First-principles data

C36H30As2N2O4Pd (space group P-1); r2SCAN+rVV10; field gradient Vzz (N) -6.77 ×10²¹ V/m²; field gradient's asymmetry (N) 0.27; quadrupole coupling size (N) 3.34 MHz; highest NQR line (N) 2.73 MHz; field gradient Vzz (As) -13.7 ×10²¹ V/m²; field gradient's asymmetry (As) 0.07
Sr5Ag2In (space group I4/mcm); r2SCAN; field gradient Vzz (Ag) -5.34 ×10²¹ V/m²; field gradient's asymmetry (Ag) 0.68
Ba2In3Ge (space group Pmm2); r2SCAN; field gradient Vzz (Ge) -6.31 ×10²¹ V/m²; field gradient's asymmetry (Ge) 0.64; quadrupole coupling size (Ge) 29.9 MHz; highest NQR line (Ge) 4.81 MHz
Ca2ScPd3 (space group P4/mmm); r2SCAN; field gradient Vzz (Ca) -1.36 ×10²¹ V/m²; field gradient's asymmetry (Ca) 0.00; quadrupole coupling size (Ca) 1.34 MHz; highest NQR line (Ca) 0.288 MHz; field gradient Vzz (Sc) 1.18 ×10²¹ V/m²; field gradient's asymmetry (Sc) 0.00
YMn2GeN (space group Cmcm); r2SCAN; field gradient Vzz (Ge) -4.53 ×10²¹ V/m²; field gradient's asymmetry (Ge) 0.35; quadrupole coupling size (Ge) 21.5 MHz; highest NQR line (Ge) 3.54 MHz; field gradient Vzz (N) -1.98 ×10²¹ V/m²; field gradient's asymmetry (N) 0.29
IrIBr6 (space group C2/m); r2SCAN+rVV10; field gradient Vzz (I) 151 ×10²¹ V/m²; field gradient's asymmetry (I) 0.01; quadrupole coupling size (I) 2514 MHz; highest NQR line (I) 754 MHz
CaMgPd2Ga2 (space group P-3m1); r2SCAN; field gradient Vzz (Ga) 6.65 ×10²¹ V/m²; field gradient's asymmetry (Ga) 0.00; quadrupole coupling size (Ga) 27.5 MHz; highest NQR line (Ga) 13.8 MHz
YTiSi3 (space group P6_3/mmc); r2SCAN; field gradient Vzz (Y) 2.24 ×10²¹ V/m²; field gradient's asymmetry (Y) 0.00; field gradient Vzz (Ti) -3.65 ×10²¹ V/m²; field gradient's asymmetry (Ti) 0.00; quadrupole coupling size (Ti) 21.8 MHz; highest NQR line (Ti) 4.68 MHz